- monoclinic Cd4S3Te (Cm): HSE06 unit cell volume 444.4 Å³, number of formula units Z 2, volume per atom 27.77 Å³
- wurtzite InP (P63mc): PBE unit cell volume 105.7 Å³, number of atoms in the cell 4, volume per atom 26.43 Å³
- tetragonal VSn intermetallic (I4/mmm): PET-OMat-S (machine-learned potential) unit cell volume (8 atoms) 155.7 Å³, volume per atom 19.46 Å³
- rhombohedral cesium strontium iodide CsSrI3 (R-3c): r2SCAN+rVV10 unit cell volume (hexagonal axes) 1489 Å³, number of atoms in the cell 30